formula & space group & theory & hull distance [meV/atom] & E$_{coh}$ per atom [eV per atom] & density [g/cm³] \\
\hline
GdInCl$_6$ (gadolinium indium chloride) & C2 & r²SCAN+rVV10 & 47 & 3.88 & 3.55 \\